| formula | space group | system | method | intrinsic (undoped) thermoelectric power at 900 K [uV/K] |
|---|---|---|---|---|
| Ba1 Ge2 | Pnma, #62 | temperature: 900 | a constant relaxation time in r2SCAN | -119 |